Computed values

At the HSE06 hybrid DFT level, rhombohedral CoBO3 (#167) shows a unit-cell volume (hexagonal axes, 30 atoms) of 232.2 Å³ and a volume per atom of 7.740 Å³.
At the LAK level, Hf3Ge2 (P4/mbm) shows a unit cell volume (Z = 2) of 192.9 Å³ and a volume per atom of 19.29 Å³.
At the DFT (PBEsol) level, trigonal AuBS2 (#156) shows a unit cell volume of 62.73 Å³ and a number of formula units Z of 1.
According to r2SCAN meta-GGA, hexagonal La3Al intermetallic (#194) has a cell volume (16 atoms) of 497.1 Å³.
At the DFT (PBE) level, tetragonal barium iron tin telluride BaFeSnTe4 (#82) shows a conventional cell volume of 536.2 Å³ and a number of atoms in the cell of 14.
At the MACE-MPA-0 (machine-learned potential) level, orthorhombic sodium lithium tantalum sulfide NaLiTa2S6 (#65) shows a unit-cell volume of 416.9 Å³ and a number of formula units Z of 2.
According to r2SCAN meta-GGA, monoclinic calcium scandium oxide Ca2Sc2O5 (#12) has a unit cell volume (18 atoms) of 240.3 Å³.
At the WC level, tetragonal CsRbH2Br4 (#97) shows a cell volume V (16 atoms) of 518.2 Å³.
According to r2SCAN meta-GGA, tetragonal Ti3NbZn2 intermetallic (#123) has a unit-cell volume (6 atoms) of 96.55 Å³.
According to DFT-LDA, rhombohedral zinc tin sulfide ZnSnS3 (#148) has a unit cell volume (hexagonal axes) of 604.2 Å³ and a number of formula units Z of 6.
At the r2SCAN+D3(BJ) level, monoclinic AgTeO3 (#12) shows a unit cell volume (20 atoms) of 321.4 Å³.
At the r2SCAN meta-GGA level, orthorhombic scandium tantalate (ScTaO4) (#65) shows a unit-cell volume (Z = 2) of 142.5 Å³.
At the r2SCAN meta-GGA level, tetragonal MgVSn4 intermetallic (#140) shows a unit cell volume of 553.2 Å³ and a number of formula units Z of 4.
According to r2SCAN+rVV10, trigonal IrSn4 intermetallic (#152) has a volume of the conventional unit cell of 345.3 Å³ and a number of formula units Z of 3.
At the DFT (PBEsol) level, beta-zirconium (#229) shows a cell volume (2 atoms) of 43.68 Å³.
According to r2SCAN meta-GGA, Sc7In3N2 (I4/mmm) has a unit cell volume of 466.3 Å³ and a number of formula units Z of 2.
At the DFT (PBE) level, orthorhombic TiTa intermetallic (#65) shows a volume of the conventional unit cell (4 atoms) of 70.74 Å³.
At the r2SCAN meta-GGA level, orthorhombic gallium(II) sulfide (GaS) (#62) shows a unit-cell volume of 362.1 Å³ and a number of atoms in the cell of 16.
At the r2SCAN meta-GGA level, FeBi2F8 (C2/m) shows a cell volume V (Z = 2) of 319.8 Å³ and a volume per atom of 14.53 Å³.
According to r2SCAN meta-GGA, tetragonal magnesium zinc oxide Mg4ZnO5 (#139) has a volume of the unit cell of 187.8 Å³ and a number of formula units Z of 2.
At the r2SCAN meta-GGA level, FeGa2Sn (Cm) shows a unit cell volume of 3293 Å³ and a number of formula units Z of 40.
At the WC level, tetragonal TiIn3 intermetallic (#139) shows a unit cell volume (8 atoms) of 163.9 Å³.
According to DFT-LDA, monoclinic ordered Sn0.25Ge0.75S2 (#5) (remark: doubtful: it relaxed to a cell whose proportions differ from the given one's by over 8%) has a unit cell volume (24 atoms) of 544.2 Å³.
At the r2SCAN meta-GGA level, layered lithium niobite shows a unit-cell volume (8 atoms) of 76.16 Å³.
According to GFN1-xTB (tight binding), Ge2C3 (Imma) has a unit cell volume (20 atoms) of 239.1 Å³.
According to r2SCAN meta-GGA, orthorhombic bismuth niobium oxide BiNb2O6 (#62) has a volume of the unit cell of 468.7 Å³ and a number of formula units Z of 4.
At the MACE-MPA-0 (machine-learned potential) level, Cd8SeS3Te4 (Pm) shows a unit-cell volume (16 atoms) of 510.4 Å³ and a volume per atom of 31.90 Å³.
At the DFT (PBEsol) level, tetragonal rubidium magnesium hydride Rb2MgH4 (#139) shows a volume of the unit cell of 236.6 Å³, a number of atoms in the cell of 14 and a volume per atom of 16.90 Å³.
According to HSEsol, rhombohedral magnesium cadmium nitride Mg45Cd3N32 (#146) has a unit-cell volume (hexagonal axes) of 2930 Å³ and a number of formula units Z of 3.
According to MACE-MPA-0 (machine-learned potential), monoclinic Ga3AlP2As2 (#8) has a cell volume (16 atoms) of 354.4 Å³ and a volume per atom of 22.15 Å³.
At the DFT (PBEsol) level, MgTiPtZn (F-43m) shows a cell volume of 244.6 Å³ and a number of atoms in the cell of 16.
According to PBE+U, monoclinic Rb2Fe3GeF12 (#12) has a conventional cell volume of 596.2 Å³ and a number of formula units Z of 2.